Task: estimate the optB88-vdW result for Ag3VSSe3 [R3m].
Answer: unit cell volume (hexagonal axes) 688.8 Å³ and number of atoms in the cell 24

Q: What does HSE06 give for SnAs [C2/m]?
A: The unit cell volume (Z = 12) is 694.1 Å³.

Q: What does r²SCAN+rVV10 give for GaB2As2P [Amm2]?
A: The unit cell volume (24 atoms) is 479.7 Å³ and the volume per atom is 19.99 Å³.

Q: What does r2SCAN give for NaBa2Mg2Sb2As [P63/mmc]?
A: The unit cell volume (16 atoms) is 509.4 Å³.